[PET-OMAD-S (machine-learned potential)] white tin (elemental tin), -2.4% biaxial strain in the (001) plane, other dimensions held: frequency of the lowest Γ-point optical mode (negative values denote imaginary frequencies) = 46.04 cm-1
[PBE] tetragonal RhIrAl₂ in P4/mmm: frequency of the lowest Γ-point optical mode (negative values denote imaginary frequencies) = 116.9 cm-1
[PET-OMat-S (machine-learned potential)] trigonal NiCuGa in P3m1: frequency of the lowest Γ-point optical mode (negative values denote imaginary frequencies) = 99.69 cm-1
[MACE-MPA-0 (machine-learned potential)] monoclinic RhCoPt₂ in C2/m: frequency of the lowest Γ-point optical mode (negative values denote imaginary frequencies) = 96.80 cm-1
[PBEsol] trigonal GaBP₂ in P3m1, +3.6% biaxial strain in the (0001) plane: frequency of the lowest Γ-point optical mode (negative values denote imaginary frequencies) = 118.1 cm-1, average lattice thermal conductivity at 300 K = 30.89 W m-1 K-1, lattice thermal conductivity κ_⊥ (normal to c) at 300 K = 31.68 W m-1 K-1, lattice contribution to the c-axis thermal conductivity at 300 K = 29.32 W m-1 K-1, direction-averaged lattice contribution to the thermal conductivity at 300 K with every element isotopically pure = 32.38 W m-1 K-1
[PBEsol] trigonal InAl₂PAs₂ in P3m1, -2.25% uniaxial strain along [1-100]: frequency of the lowest Γ-point optical mode (negative values denote imaginary frequencies) = 46.18 cm-1, average lattice thermal conductivity at 300 K = 16.39 W m-1 K-1, lattice thermal conductivity κ_⊥ (normal to c) at 300 K = 19.52 W m-1 K-1, lattice contribution to the c-axis thermal conductivity at 300 K = 10.13 W m-1 K-1, direction-averaged lattice contribution to the thermal conductivity at 300 K with every element isotopically pure = 16.40 W m-1 K-1
[PET-OMAD-S (machine-learned potential)] Re3Ga in Pm-3n: frequency of the lowest Γ-point optical mode (negative values denote imaginary frequencies) = 62.35 cm-1
[r²SCAN] W5Mo3 in R32: frequency of the lowest Γ-point optical mode (negative values denote imaginary frequencies) = 107.5 cm-1
[CHGNet 0.3.0 (machine-learned potential)] hcp metallic silver in P6₃/mmc, +1% uniaxial strain along [1-100]: frequency of the lowest Γ-point optical mode (negative values denote imaginary frequencies) = 47.23 cm-1
[PBEsol] tetragonal Sc₂InN₃ in I4/mmm, -0.75% biaxial strain in the (001) plane: frequency of the lowest Γ-point optical mode (negative values denote imaginary frequencies) = 134.7 cm-1, average lattice thermal conductivity at 300 K = 17.38 W m-1 K-1, lattice thermal conductivity κ_⊥ (normal to c) at 300 K = 20.14 W m-1 K-1, direction-averaged lattice contribution to the thermal conductivity at 300 K with every element isotopically pure = 17.40 W m-1 K-1
[PBEsol] monoclinic Cu₂ScAlO₄ in P2/m: frequency of the lowest Γ-point optical mode (negative values denote imaginary frequencies) = 56.07 cm-1, orientationally averaged electronic relative permittivity ε_r,∞ = 6.005, n_∞ (orientational average) = 2.451
[PBEsol] Ta2NbCN2 in P3m1: frequency of the lowest Γ-point optical mode (negative values denote imaginary frequencies) = 118.7 cm-1, phonon resistivity ρ_ph perpendicular to c at T = 300 K = 13.37 μΩ·cm, phonon resistivity ρ_ph parallel to c at T = 300 K = 109.0 μΩ·cm, λ = 0.268, mean free path of electrons at 300 K = 7.429 nm
[PBEsol] AlTaCN in P3m1: frequency of the lowest Γ-point optical mode (negative values denote imaginary frequencies) = 148.4 cm-1
[r²SCAN] L12 HfIr₃, +1.2% biaxial strain in the (001) plane: frequency of the lowest Γ-point optical mode (negative values denote imaginary frequencies) = 126.4 cm-1
[PET-OMAD-S (machine-learned potential)] IrCuIn2 in P4/mmm: frequency of the lowest Γ-point optical mode (negative values denote imaginary frequencies) = 98.41 cm-1
[PBEsol] trigonal TiMo₂ in P-3m1: frequency of the lowest Γ-point optical mode (negative values denote imaginary frequencies) = 194.8 cm-1, phonon resistivity ρ_ph perpendicular to c at T = 300 K = 14.95 μΩ·cm, phonon resistivity ρ_ph parallel to c at T = 300 K = 13.96 μΩ·cm, λ = 0.499, mean free path of electrons at 300 K = 5.197 nm
[PBE] CsCl-type RuSi in Pm-3m, +0.75% uniaxial strain along [110]: frequency of the lowest Γ-point optical mode (negative values denote imaginary frequencies) = 203.0 cm-1
[LDA] hcp elemental cadmium, at 4 GPa: frequency of the lowest Γ-point optical mode (negative values denote imaginary frequencies) = 51.90 cm-1
[PBEsol] rutile tin(IV) oxide, +1.5% biaxial strain in the (001) plane: frequency of the lowest Γ-point optical mode (negative values denote imaginary frequencies) = 115.3 cm-1, average lattice thermal conductivity at 300 K = 35.66 W m-1 K-1, lattice thermal conductivity κ_⊥ (normal to c) at 300 K = 28.26 W m-1 K-1, lattice contribution to the c-axis thermal conductivity at 300 K = 50.46 W m-1 K-1, direction-averaged lattice contribution to the thermal conductivity at 300 K with every element isotopically pure = 37.58 W m-1 K-1 [lab value: unstrained SnO2 (P42/mnm): thermal conductivity = 0.295 W/(cm K) (ceramic, 314.6 K, 98 wt% SnO2, bulk density 6.62 g/cm3); unstrained SnO2 (rutile, P42/mnm): thermal conductivity = 55 W/(m K) (in the basal plane); unstrained SnO2 (tetragonal, P42/mnm): thermal conductivity = 51.4 W/(m K) (single crystal, along c, 298 K, laser flash)]
[PET-OMat-S (machine-learned potential)] B2 TiRu, +3% biaxial strain in the (110) plane, other dimensions held: frequency of the lowest Γ-point optical mode (negative values denote imaginary frequencies) = 173.6 cm-1
[PET-MAD-S 1.6+D3(BJ) (machine-learned potential)] ZrSiC2 in R3m: frequency of the lowest Γ-point optical mode (negative values denote imaginary frequencies) = 154.0 cm-1
[PBEsol] tetragonal NiCuIn in I4mm: frequency of the lowest Γ-point optical mode (negative values denote imaginary frequencies) = 152.1 cm-1
[PET-OMat-S (machine-learned potential)] PtCuAl in P3m1: frequency of the lowest Γ-point optical mode (negative values denote imaginary frequencies) = 87.09 cm-1
[MACE-MPA-0 (machine-learned potential)] tetragonal HfVNbN₃ in I4mm (remark: not the ground state): frequency of the lowest Γ-point optical mode (negative values denote imaginary frequencies) = 98.37 cm-1